Computed values

| Formula | Symmetry | System | Method | Remark | Result | measured |
|---|---|---|---|---|---|---|
| Y<sub>2</sub>WO<sub>6</sub> | #13 | inner-shell 4f7/2 electrons of W atoms | HSE | - | binding energy E<sub>B</sub> (E<sub>VBM</sub> = 0) 32.45 eV | - |
| Y2CoGe3 | Cm | - | r²SCAN | - | resistivity–mean free path product along the worst axis 33.5 ×10⁻¹⁶ Ω m² | - |
| LaYCu | #107 | - | r²SCAN | - | ΔE<sub>f</sub> -0.1 eV/atom | - |
| Mg<sub>3</sub>ZnGa<sub>2</sub> | #72 | - | r²SCAN | - | abs(C<sub>Q</sub>) for Ga 19.5 MHz; highest nuclear quadrupole resonance frequency of gallium 9.79 MHz | - |
| MgAuScSiS4 | C2/m | - | r2SCAN+rVV10 | - | magnetic moment 0.0 Bohr magnetons per atom | - |
| LaZrTaO<sub>6</sub> | #163 | - | MACE-MPA-0 (machine-learned potential) | without LO-TO splitting | top zone-centre optical mode 712 cm^-1 | - |
| Zr<sub>2</sub>SnC MAX phase | #194 | - | optB86b-vdW | - | polycrystalline shear modulus G 84.8 GPa; aggregate Young's modulus 211 GPa; isotropic Poisson's ratio 0.243; elastic constant C<sub>11</sub> 235 GPa; elastic constant C<sub>12</sub> 68.3 GPa; elastic constant C<sub>13</sub> 95.0 GPa | Young's modulus 178 GPa (211 MAX phase) |
| Mn<sub>3</sub>V<sub>2</sub>O<sub>8</sub> | #212 | - | HSE | - | calculated direct band gap 3.39 eV; density 4.23 g/cm³; formation energy with respect to competing phases 9 meV per atom | - |
| MgZrRhPt | #216 | - | r²SCAN | - | unscreened plasma energy of the conduction electrons 5.76 eV; lowest plasmon frequency 12.42 eV; α<sub>s</sub> (opaque sample) 41 %; light transmittance τ<sub>v</sub> of a 10 nm layer 39 %; average interband contribution to Im(ε) in the 800–2500 nm range 23 | - |
| Cu<sub>2</sub>ZnZrS<sub>4</sub> | #121 | - | r²SCAN | - | V/N 20 Å3/atom | - |
| MnRhO<sub>4</sub> | #14 | - | r2SCAN+U | - | average QTAIM atomic volume of Mn 6.7 Å3; average QTAIM atomic volume of Rh 10.5 Å3; average QTAIM atomic volume of O 10.5 Å3 | - |
| C<sub>18</sub>H<sub>16</sub>Cl<sub>2</sub>N<sub>2</sub>O<sub>10</sub> | #2 | - | HSE | - | calculated electronic band gap 2.8 eV | - |
| La<sub>2</sub>TiNbO<sub>3</sub>N<sub>3</sub>(02-21) surface | #146 | - | r²SCAN | - | specific surface energy 1.4 J/m2 | - |
| InGaTe3 | Cc | - | GGA-PBEsol | - | bulk modulus K 25 GPa | - |
| Ca2TiO4 | Pnma | at 300 K | r²SCAN | - | third-order anharmonic force in classically sampled thermal configurations as a percent of the harmonic force 15; percentage of the inverse lifetime of heat-carrying phonons due to four-phonon collisions 4; percentage of lattice thermal conductivity from wave-like tunnelling 6 | - |
| ThRh<sub>2</sub> | #194 | - | r²SCAN | - | V<sub>zz</sub> at the Th nucleus -28.8 ×10²¹ V/m²; EFG asymmetry parameter η at the Th site 0.00; abs(C<sub>Q</sub>) for Th 2165 MHz; highest nuclear quadrupole resonance frequency of thorium 649 MHz | - |
| GaB<sub>3</sub>Sb<sub>2</sub>As<sub>2</sub> | #8 | +1% uniaxial strain along [010] | GGA-PBEsol | without LO-TO splitting | top zone-centre optical mode 626 cm^-1 | - |
| CH<sub>4</sub> | #217 | at 1 GPa | HSE06+D3 | - | density 0.666 g/cm³; mean NN distance 1.087 Å | - |
| Mn3HgTe4 | P1 | -3% uniaxial strain along [010] | HSE12s | - | calculated electronic band gap 1.9 eV | - |
| GeTe<sub>2</sub> | #14 | at 1.5 GPa | r2SCAN+D3(BJ) | - | wavenumber of the lowest-lying optical phonon at the Brillouin zone centre (negative if imaginary) 30.55 cm^-1 | - |
| rock-salt CsBr | Fm-3m | electrons | HSE06 + SOC | - | 900 K Seebeck coefficient when doped to 1e+18 carriers per cubic centimeter -514 μV/K; 900 K Seebeck coefficient when doped to 1e+19 carriers per cubic centimeter -318 μV/K; 900 K Seebeck coefficient when doped to 1e+20 carriers per cubic centimeter -142 μV/K | - |
| HfO2 | Pca21 | Mg on Hf's site next to Ta on Hf's site | HSE | the host may rearrange around Mg_Hf–Ta_Hf(+2); a lower state of Mg_Hf–Ta_Hf(+2) may be missing; the host may rearrange around Mg_Hf(+1) | pairing energy (Fermi level at the host's own trapped hole's level, energy released on pairing) 0.52 eV | - |
| BaYAuTe3 | Pnma | - | r2SCAN+rVV10 | - | m<sub>e</sub>*[010] 0.34 m_e; m<sub>e</sub>*[100] 1.4 m_e; electron effective mass along c 1.6 m_e | - |
| BaLaMn2S5 | P4/mmm | -0.75% biaxial strain in the (001) plane | GGA-PBEsol | - | magnetic moment 0.9 Bohr magnetons per atom | - |
| SmZrF<sub>7</sub> | #4 | - | r²SCAN | - | avg. Bader charge (Sm) 2.45 e; avg. Bader charge (Zr) 2.91 e; avg. Bader charge (F) -0.77 e | - |
| Mg<sub>7</sub>(HAsO<sub>4</sub>)<sub>4</sub>(AsO<sub>4</sub>)<sub>2</sub> | #2 | - | r²SCAN | - | elastic stiffness constant C<sub>11</sub> 199 GPa; elastic stiffness constant C<sub>12</sub> 60.0 GPa; elastic stiffness constant C<sub>13</sub> 52.7 GPa; elastic stiffness constant C<sub>22</sub> 178 GPa; elastic stiffness constant C<sub>23</sub> 58.8 GPa; elastic stiffness constant C<sub>33</sub> 144 GPa | - |
| Ru<sub>3</sub>Ni | #44 | - | r²SCAN | - | a-axis lattice constant 2.697 Å; b-axis lattice constant 8.365 Å; c-axis length 4.558 Å; density 11.69 g/cm³; mean NN distance 2.583 Å | - |
| BiSb<sub>3</sub>Se<sub>6</sub> | #11 | F substituting for Se (FSe), site 2e at 0.76 0.25 0.24 | r2SCAN+rVV10 with HSE06 band edges | - | transition level ε(+/-) measured from the VBM 0.71 eV; transition level ε(+/-) measured down from the CBM 0.12 eV | - |
| clinopyroxene MnGeO<sub>3</sub> | - | at 300 K | r2SCAN+U | - | median mean free path of heat-carrying phonons 34 nm; median v<sub>g</sub> (heat carriers) 3.0 km s⁻¹; median lifetime of the phonons responsible for heat conduction 10 ps | - |
| Ca<sub>2</sub>ZnSn<sub>3</sub> | #194 | - | r²SCAN | metallic, and in good metals electrons carry most of the heat | bulk/shear modulus ratio 1.58; longitudinal acoustic velocity 3.99 km s⁻¹; shear-wave speed c<sub>s</sub> 2.34 km s⁻¹; mean sound speed 2.59 km s⁻¹; Debye temperature T<sub>D</sub> 256 K; theoretical minimum κ<sub>L</sub> 0.53 W/m-K | - |
| CaAu<sub>2</sub>Zn | #166 | - | r²SCAN | - | avg. Bader charge (Ca) 1.46 e; avg. Bader charge (Au) -0.93 e; avg. Bader charge (Zn) 0.41 e | - |
| TaW<sub>5</sub>Mo<sub>2</sub> | #139 | - | SCAN+rVV10 | - | DOS within ~0.2 eV of E<sub>F</sub> 0.439 states/eV per atom | - |